Calculated properties

## Pt2GaAl2 intermetallic (P-3m1)
PBEsol results
e-ph-limited resistivity at 300 K, minimised over current direction: 6.46 micro-ohm cm
maximum-to-minimum directional resistivity ratio: 2.21
electron-phonon resistivity at 77 K in the Ziman approximation: 1.31 micro-ohm cm
phonon-limited temperature coefficient of resistivity α (300 K): 0.366 % per K
Drude relaxation time at 300 K: 20.7 fs
plasma frequency (PBEsol): 5.47 eV

## lutetium yttrium antimonide LuYSb2 (P4/mmm)
PBEsol results
e-ph-limited resistivity at 300 K, minimised over current direction: 18.44 micro-ohm cm
maximum-to-minimum directional resistivity ratio: 1.20
electron-phonon resistivity at 77 K in the Ziman approximation: 3.46 micro-ohm cm
phonon-limited temperature coefficient of resistivity α (300 K): 0.36 % per K
Drude relaxation time at 300 K: 35.6 fs
plasma frequency (PBEsol): 2.57 eV

## Hf2CBi (P63/mmc)
PBEsol results
e-ph-limited resistivity at 300 K, minimised over current direction: 11.80 micro-ohm cm
maximum-to-minimum directional resistivity ratio: 3.00
electron-phonon resistivity at 77 K in the Ziman approximation: 2.85 micro-ohm cm
phonon-limited temperature coefficient of resistivity α (300 K): 0.37 % per K
Drude relaxation time at 300 K: 9.7 fs
plasma frequency (PBEsol): 5.77 eV

## scandium thallium carbide Sc2TlC (P63/mmc)
r2SCAN results
e-ph-limited resistivity at 300 K, minimised over current direction: 9.34 micro-ohm cm
maximum-to-minimum directional resistivity ratio: 84.49
phonon contribution to the resistivity at 77 K (Ziman formula, r2SCAN meta-GGA): 2.97 micro-ohm cm
r2SCAN phonon-limited TCR at 300 K: 0.35 % per K
Drude relaxation time at 300 K (r2SCAN): 24.7 fs
ħω_p (r²SCAN): 3.77 eV

## strontium platinum arsenide SrPtAs (P63/mmc)
r2SCAN results
e-ph-limited resistivity at 300 K, minimised over current direction: 33.35 micro-ohm cm

## potassium palladium arsenide KPd2As2 (C2/m)
r2SCAN results
e-ph-limited resistivity at 300 K, minimised over current direction: 28.39 micro-ohm cm
maximum-to-minimum directional resistivity ratio: 30.24
phonon contribution to the resistivity at 77 K (Ziman formula, r2SCAN meta-GGA): 9.10 micro-ohm cm
r2SCAN phonon-limited TCR at 300 K: 0.35 % per K
Drude relaxation time at 300 K (r2SCAN): 9.4 fs
ħω_p (r²SCAN): 3.31 eV

## lanthanum iridium antimonide LaIrSb2 (P4/nmm)
r2SCAN results
e-ph-limited resistivity at 300 K, minimised over current direction: 29.18 micro-ohm cm
maximum-to-minimum directional resistivity ratio: 2.12
phonon contribution to the resistivity at 77 K (Ziman formula, r2SCAN meta-GGA): 6.80 micro-ohm cm
r2SCAN phonon-limited TCR at 300 K: 0.349 % per K
Drude relaxation time at 300 K (r2SCAN): 9.6 fs
ħω_p (r²SCAN): 3.80 eV

## sodium gold cadmium arsenide NaAuCd4As2 (R-3m)
PBEsol results
e-ph-limited resistivity at 300 K, minimised over current direction: 12.49 micro-ohm cm
maximum-to-minimum directional resistivity ratio: 28.29
electrical resistivity of a square nanowire 8 nm wide at 300 K: 30.5 micro-ohm cm

## BaSn3 intermetallic (P63/mmc)
PBEsol results
e-ph-limited resistivity at 300 K, minimised over current direction: 14.13 micro-ohm cm
maximum-to-minimum directional resistivity ratio: 5.70
electron-phonon resistivity at 77 K in the Ziman approximation: 6.97 micro-ohm cm
phonon-limited temperature coefficient of resistivity α (300 K): 0.34 % per K
Drude relaxation time at 300 K: 5.9 fs
plasma frequency (PBEsol): 5.16 eV

## YCu2In intermetallic (P63/mmc)
r2SCAN results
e-ph-limited resistivity at 300 K, minimised over current direction: 23.12 micro-ohm cm
maximum-to-minimum directional resistivity ratio: 1.35
phonon contribution to the resistivity at 77 K (Ziman formula, r2SCAN meta-GGA): 4.83 micro-ohm cm
r2SCAN phonon-limited TCR at 300 K: 0.349 % per K
Drude relaxation time at 300 K (r2SCAN): 8.8 fs
ħω_p (r²SCAN): 4.68 eV

## lithium beryllium silicide Li2BeSi (P63/mmc)
PBEsol results
e-ph-limited resistivity at 300 K, minimised over current direction: 14.45 micro-ohm cm
maximum-to-minimum directional resistivity ratio: 3.99
electron-phonon resistivity at 77 K in the Ziman approximation: 1.13 micro-ohm cm
phonon-limited temperature coefficient of resistivity α (300 K): 0.48 % per K
Drude relaxation time at 300 K: 29.8 fs
plasma frequency (PBEsol): 2.92 eV

## Ni2Ga3 intermetallic (P-3m1)
PBEsol results
e-ph-limited resistivity at 300 K, minimised over current direction: 6.51 micro-ohm cm
maximum-to-minimum directional resistivity ratio: 1.47
electron-phonon resistivity at 77 K in the Ziman approximation: 1.01 micro-ohm cm
phonon-limited temperature coefficient of resistivity α (300 K): 0.368 % per K
Drude relaxation time at 300 K: 22.3 fs
plasma frequency (PBEsol): 5.49 eV

## cesium nickel phosphide CsNi2P2 (I4/mmm)
PBEsol results
e-ph-limited resistivity at 300 K, minimised over current direction: 18.73 micro-ohm cm
maximum-to-minimum directional resistivity ratio: 17.27
electrical resistivity of a square nanowire 8 nm wide at 300 K: 27.6 micro-ohm cm

## Ni2SbTe2 (R3m)
PBEsol results
e-ph-limited resistivity at 300 K, minimised over current direction: 21.66 micro-ohm cm
maximum-to-minimum directional resistivity ratio: 3.36
electron-phonon resistivity at 77 K in the Ziman approximation: 5.37 micro-ohm cm
phonon-limited temperature coefficient of resistivity α (300 K): 0.35 % per K
Drude relaxation time at 300 K: 11.2 fs
plasma frequency (PBEsol): 3.94 eV

## Hf2S (P-3m1)
PBEsol results
e-ph-limited resistivity at 300 K, minimised over current direction: 14.23 micro-ohm cm
maximum-to-minimum directional resistivity ratio: 2.20
electron-phonon resistivity at 77 K in the Ziman approximation: 3.78 micro-ohm cm
phonon-limited temperature coefficient of resistivity α (300 K): 0.36 % per K
Drude relaxation time at 300 K: 18.0 fs
plasma frequency (PBEsol): 3.48 eV

## scandium zirconium nitride ScZrN2 (P4/mmm)
PBEsol results
e-ph-limited resistivity at 300 K, minimised over current direction: 9.33 micro-ohm cm
maximum-to-minimum directional resistivity ratio: 1.07
electrical resistivity of a square nanowire 8 nm wide at 300 K: 18.3 micro-ohm cm

## lanthanum nickel ruthenium boride LaNi2RuB2 (Cccm)
PBEsol results
e-ph-limited resistivity at 300 K, minimised over current direction: 22.57 micro-ohm cm
maximum-to-minimum directional resistivity ratio: 1.38
electron-phonon resistivity at 77 K in the Ziman approximation: 3.52 micro-ohm cm
phonon-limited temperature coefficient of resistivity α (300 K): 0.396 % per K
Drude relaxation time at 300 K: 16.9 fs
plasma frequency (PBEsol): 3.29 eV

## SrPd3Be2 (P6/mmm)
PBEsol results
e-ph-limited resistivity at 300 K, minimised over current direction: 4.70 micro-ohm cm
maximum-to-minimum directional resistivity ratio: 3.55
electron-phonon resistivity at 77 K in the Ziman approximation: 1.38 micro-ohm cm
phonon-limited temperature coefficient of resistivity α (300 K): 0.39 % per K
Drude relaxation time at 300 K: 19.8 fs
plasma frequency (PBEsol): 5.23 eV

## tetragonal titanium hydride
PBEsol results
e-ph-limited resistivity at 300 K, minimised over current direction: 21.11 micro-ohm cm
maximum-to-minimum directional resistivity ratio: 1.10
electron-phonon resistivity at 77 K in the Ziman approximation: 3.14 micro-ohm cm
phonon-limited temperature coefficient of resistivity α (300 K): 0.39 % per K
Drude relaxation time at 300 K: 21.0 fs
plasma frequency (PBEsol): 3.21 eV

## ThRuBe intermetallic (P-6m2)
PBEsol results
e-ph-limited resistivity at 300 K, minimised over current direction: 111.57 micro-ohm cm
maximum-to-minimum directional resistivity ratio: 1.28
electrical resistivity of a square nanowire 8 nm wide at 300 K: 153.4 micro-ohm cm

## La5ThAl2 intermetallic (Amm2)
PBEsol results
e-ph-limited resistivity at 300 K, minimised over current direction: 174.92 micro-ohm cm
maximum-to-minimum directional resistivity ratio: 2.13
electron-phonon resistivity at 77 K in the Ziman approximation: 56.01 micro-ohm cm
phonon-limited temperature coefficient of resistivity α (300 K): 0.34 % per K
Drude relaxation time at 300 K: 2.2 fs
plasma frequency (PBEsol): 3.05 eV

## Na2MgIn3 intermetallic (P4/mmm)
PBEsol results
e-ph-limited resistivity at 300 K, minimised over current direction: 8.28 micro-ohm cm
maximum-to-minimum directional resistivity ratio: 2.68
electron-phonon resistivity at 77 K in the Ziman approximation: 2.30 micro-ohm cm
phonon-limited temperature coefficient of resistivity α (300 K): 0.34 % per K
Drude relaxation time at 300 K: 8.2 fs
plasma frequency (PBEsol): 7.53 eV

## ScAu2 intermetallic (I4/mmm)
PBEsol results
e-ph-limited resistivity at 300 K, minimised over current direction: 9.21 micro-ohm cm
maximum-to-minimum directional resistivity ratio: 1.19
electrical resistivity of a square nanowire 8 nm wide at 300 K: 22.9 micro-ohm cm